{"formula": "Sc3TiRh4 intermetallic", "sg": "P4/mmm, No. 123", "xc": "r2SCAN", "energy above the convex hull [meV per atom]": 15, "cohesive energy Ec [eV atom⁻¹]": 5.81, "total density of states (TDOS) at EF [per eV per atom]": 0.65, "band value of the electronic specific heat coefficient [mJ/(mol K²)]": 12.16, "ρ_calc [g/cc]": 7.65}
{"formula": "scandium zirconium rhodium silicide Sc2ZrRh5Si2", "sg": "P4/mbm, No. 127", "xc": "r2SCAN", "energy above the convex hull [meV per atom]": 16, "cohesive energy Ec [eV atom⁻¹]": 6.08, "total density of states (TDOS) at EF [per eV per atom]": 0.33, "band value of the electronic specific heat coefficient [mJ/(mol K²)]": 7.8, "ρ_calc [g/cc]": 7.94}
{"formula": "O12SbY6", "sg": "R-3, No. 148", "xc": "r2SCAN", "constant-volume heat capacity at 50 K [J/(mol K)]": 51, "constant-volume heat capacity at 100 K [J/(mol K)]": 158, "constant-volume heat capacity at 200 K [J/(mol K)]": 310, "constant-volume heat capacity at 298 K [J/(mol K)]": 382, "constant-volume heat capacity at 600 K [J/(mol K)]": 446, "constant-volume heat capacity at 1000 K [J/(mol K)]": 464}
{"formula": "HfIr3B4", "sg": "P63/m", "xc": "r2SCAN", "energy above the convex hull [meV per atom]": 20, "cohesive energy Ec [eV atom⁻¹]": 7.12, "total density of states (TDOS) at EF [per eV per atom]": 0.29, "band value of the electronic specific heat coefficient [mJ/(mol K²)]": 5.52, "ρ_calc [g/cc]": 15.2, "spin-orbit-corrected formation energy per atom [eV atom⁻¹]": -0.544}
{"formula": "titanium vanadium sulfide Ti4VS8", "sg": "C2/m, No. 12", "xc": "r2SCAN", "energy above the convex hull [meV per atom]": 0.0, "cohesive energy Ec [eV atom⁻¹]": 5.18, "total density of states (TDOS) at EF [per eV per atom]": 0.41, "band value of the electronic specific heat coefficient [mJ/(mol K²)]": 12.5, "ρ_calc [g/cc]": 3.50}
{"formula": "zirconium gallium nitride Zr2GaN", "sg": "P6_3/mmc, No. 194", "case": "element: Ga", "xc": "r2SCAN, harmonic", "ratio of upper to lower edge energy of the lowest-energy phonon gap with the r2SCAN meta-GGA (taken as 1 if gapless)": 1.66, "ZPVE (r²SCAN) [meV per atom]": 46.4, "vib. entropy (298 K, r2SCAN) [J/(mol K)]": 106.8, "mean vibration frequency of gallium atoms with the r²SCAN meta-GGA [cm⁻¹]": 130, "average force constant of the Ga atoms from the r2SCAN meta-GGA [N/m]": 85, "single-axis r.m.s. atomic displacement √⟨u²⟩ of Ga at T = 0 K (r2SCAN meta-GGA) [Å]": 0.0477}
{"formula": "InSbTe2", "sg": "R-3m, No. 166", "xc": "r2SCAN+rVV10", "energy above the convex hull [meV per atom]": 89, "cohesive energy Ec [eV atom⁻¹]": 2.81, "total density of states (TDOS) at EF [per eV per atom]": 0.05, "band value of the electronic specific heat coefficient [mJ/(mol K²)]": 0.48, "ρ_calc [g/cc]": 6.52, "spin-orbit-corrected formation energy per atom [eV atom⁻¹]": -0.195}
{"formula": "Ca2LaRhPt2Pb3", "sg": "Amm2", "xc": "r2SCAN", "energy above the convex hull [meV per atom]": 0.0, "cohesive energy Ec [eV atom⁻¹]": 4.52, "total density of states (TDOS) at EF [per eV per atom]": 0.63, "band value of the electronic specific heat coefficient [mJ/(mol K²)]": 13.41, "ρ_calc [g/cc]": 10.46, "spin-orbit-corrected formation energy per atom [eV atom⁻¹]": -0.801}
{"formula": "potassium copper oxide KCuO2", "sg": "Cmcm, No. 63", "xc": "r2SCAN", "vibrational contribution to the entropy at 50 K [J/(mol K)]": 9.6, "vibrational contribution to the entropy at 100 K [J/(mol K)]": 30.4, "vibrational contribution to the entropy at 200 K [J/(mol K)]": 67.2, "vibrational contribution to the entropy at 298 K [J/(mol K)]": 96.4, "vibrational contribution to the entropy at 600 K [J/(mol K)]": 157.2, "vibrational contribution to the entropy at 1000 K [J/(mol K)]": 206.0}
{"formula": "ZrNbFe2Co2", "sg": "Imm2", "xc": "PBEsol+DMFT", "coefficient of the T-linear term in the electronic heat capacity [mJ/(mol K²)]": 31.188}
{"formula": "Nb4RhPt3 intermetallic", "sg": "P4/mmm, No. 123", "xc": "r2SCAN", "energy above the convex hull [meV per atom]": 20, "cohesive energy Ec [eV atom⁻¹]": 6.67, "total density of states (TDOS) at EF [per eV per atom]": 0.66, "band value of the electronic specific heat coefficient [mJ/(mol K²)]": 12.56, "ρ_calc [g/cc]": 13.73, "spin-orbit-corrected formation energy per atom [eV atom⁻¹]": -0.640}
{"formula": "IrCo2Pt2 intermetallic", "sg": "P4/n, No. 85", "case": "on the lattice of IrCo2Ni2", "xc": "PBEsol+DMFT", "coefficient of the T-linear term in the electronic heat capacity [mJ/(mol K²)]": 23.870}